DFT results

* CuBe₃S₄ in Pmm2: derived from the RPA on formation and cohesion (on PBEsol's orbitals) RPA formation energy per S atom -1.93 eV